Computed values

Compound, Symmetry, Functional, Resistivity at 300 K (a) [μΩ cm], Resistivity at 300 K (c) [μΩ cm]
Zr10Ga6C, No. 162, r2SCAN, 240, 76
zirconium triiodide, No. 193, PBEsol + SOC, 410, 110
YFeCo3B, No. 191, PBEsol, 130, 190
Y3MgRh4, No. 166, r2SCAN, 6.1, 5.7
Y8C3O, No. 166, r2SCAN, 35, 130